At the hybrid DFT (HSE06) level, Li2Pb2NpO6 (P-3) shows a calculated layer band gap of 3.67 eV.
At the hybrid DFT (HSE06) level, Tl2SnAs2O6 (P-3m1) shows a calculated layer band gap of 4.32 eV.